DFT results

Q: What does r2SCAN meta-GGA give for AlBN2 (space group #156)?
A: The volume of the unit cell (4 atoms) is 32.87 Å³.

Q: What does GGA-PBEsol give for TiMoN (space group #156)?
A: The unit-cell volume (3 atoms) is 35.84 Å³ and the volume per atom is 11.95 Å³.

Q: What does r2SCAN meta-GGA give for BaPdAuGa (space group #160)?
A: The volume of the unit cell (hexagonal axes, Z = 3) is 296.4 Å³ and the volume per atom is 24.70 Å³.

Q: What does DFT-LDA give for zinc-blende BeS?
A: The unit cell volume (8 atoms) is 110.2 Å³.

Task: estimate the HSEsol result for Rh3Pt6Zn2Cd (space group #12).
Answer: cell volume (24 atoms) 343.1 Å³

Task: estimate the r2SCAN meta-GGA result for Nb4AlSiC2 (space group #187).
Answer: cell volume 113.9 Å³ and number of formula units Z 1

Task: estimate the GGA-PBEsol result for LiCaCl3 (space group #161).
Answer: cell volume V (hexagonal axes, 30 atoms) 677.7 Å³

Q: What does HSE06 hybrid DFT give for LiSrBi (space group #62)?
A: The unit cell volume (12 atoms) is 346.4 Å³ and the volume per atom is 28.87 Å³.

Task: estimate the GGA-PBE result for TmHo2Fe3Al8 (space group #71).
Answer: cell volume (Z = 2) 492.0 Å³

Q: What does r2SCAN meta-GGA give for Sr6PtTi5O18 (space group #147)?
A: The conventional cell volume (Z = 1) is 359.1 Å³.

Task: estimate the r2SCAN+U result for NaCr3O8 (space group #12).
Answer: volume of the unit cell (Z = 2) 314.6 Å³ and volume per atom 13.11 Å³

Task: estimate the r2SCAN meta-GGA result for Rb3BiCl6 (space group Fm-3m).
Answer: unit-cell volume (Z = 4) 1525 Å³